Simulation summary

As2CaMnPd (space group No. 119)
functional: HSE06
calculated band gap: 0.0 eV

OPPtY (space group No. 129)
functional: LDA (VWN)
calculated band gap: 0.0 eV

Pb2Se3Te2Zn3 (space group No. 160), at 1 GPa
functional: HSE06
calculated band gap: 1.0 eV

H2SeSr2 (space group No. 139)
functional: B1WC
calculated band gap: 3.2 eV

AgCl3Rb2 (space group No. 62)
functional: r2SCAN+rVV10
calculated band gap: 3.5 eV

AsO6Sr3 (space group No. 36)
functional: HSE06
calculated band gap: 2.3 eV

Nb2Se2Te4Ti (space group No. 160)
functional: HSE06
calculated band gap: 0.0 eV

MgRhZn (space group No. 6)
functional: vdW-DF2
calculated band gap: 0.0 eV

Hg2O7Zn5 (space group No. 119)
functional: HSE12s+SOC
calculated band gap: 0.8 eV

N3S2SeTa3 (space group No. 12)
functional: B3LYP
calculated band gap: 1.7 eV

ordered In0.8Ga0.2Sb (space group No. 44)
functional: mBEEF
calculated band gap: 0.0 eV
measured: In0.8Ga0.2Sb (alloy, F-43m): band gap = 0.23 eV (polycrystal, 300 K, electrical and optical)

Ca2LiPSe (space group No. 123)
functional: LAK
calculated band gap: 2.0 eV